## Bi2 O10 Te2 W1 (space group C2/c), substitutional Sb on the Te site (Sb_{Te}), in the growth limit that most favours this defect
r2SCAN+rVV10 with HSE06 band edges results
E_f(q = +1, EF = E_VBM): 0.16 eV
E_f(q = -1, EF = E_VBM): 2.87 eV

## Li7OF5 (space group Cmcm)
DFT-r2SCAN results
electron effective mass: 1.00 mₑ

## Al2 Ba3 Cu4 (space group C2/m)
DFT-r2SCAN results
average net Bader charge per Ba atom: 1.12 e
average net Bader charge per Cu atom: -1.17 e
average net Bader charge per Al atom: 0.65 e

## Po1 S23 Sn12 (space group P1)
HSE06+D3 results
volume per atom: 22.3 Å³/atom

## Te6 Ti1 Zr2 (space group C2/m)
rev-vdW-DF2 results
average DOS within approximately ±0.2 eV of the Fermi level: 0.368 states/eV per atom

## YNi5Al (space group Pnma)
DFT-r2SCAN results
Y 4d partial density of states at the Fermi level per eV per Y atom: 0.27
Ni 3d partial density of states at the Fermi level per eV per Ni atom: 0.74
Al 3p partial density of states at the Fermi level per eV per Al atom: 0.20

## Ag1 Au2 Mn1 (space group P4/mmm)
DFT-r2SCAN results
magnitude of the Mn spin magnetic moment with spin-orbit coupling: 4.19 μ_B
total spin moment M_spin with spin–orbit coupling (SOC): 4.37 μB per formula unit

## Al3 As4 Ga1 (110) (space group P4̄3m)
DFT-r2SCAN results
γ_surf: 0.82 J m-2

## Cu1 Fe1 Ir2 (space group R3̄m)
DFT-r2SCAN results
remark: metallic, and in good metals electrons carry most of the heat
B/G: 2.14
compressional wave velocity: 5.06 km/s
shear-wave speed cs: 2.72 km/s
average speed of sound: 3.03 km/s
Debye temp.: 381 K
minimum lattice thermal conductivity: 1.0 W/(m·K)

## As2 Hg1 O6 (space group P3̄1m)
r2SCAN, averaged at 300 K, over all directions results
average effective mass of holes: 1.05 mₑ

## C1 K1 N3 O2 (space group P2₁/c)
DFT-r2SCAN results
maximum phonon frequency: 2257 cm⁻¹
zone-center wavenumber νLO of the highest longitudinal mode: 2257 cm⁻¹
centroid of the phonon DOS: 565 cm⁻¹
Debye temperature from the mean phonon frequency: 1084 K
largest phonon DOS gap: 714 cm⁻¹
energy of zero-point lattice vibrations: 105.1 meV atom⁻¹

## Ba1 Mg4 Sc1 (space group F4̄3m)
DFT-r2SCAN results
ratio of absorption cross-section to particle volume for a small sphere suspended in water at wavelengths of 400 to 700 nm: 15 μm²/μm³
ratio of absorption cross-section to particle volume for a small sphere suspended in water at wavelengths of 700 to 1350 nm: 8.8 μm²/μm³